First-principles data

* amorphous SiO2/largely crystalline HfO2 with an oxide layer of 3.6×10¹⁴ cations/cm², of which 50% are Mg and 50% are V: r²SCAN with HSE06's opening (remark: a learned potential made the glass; this method failed its lab check) theoretical slab band gap 3.266 eV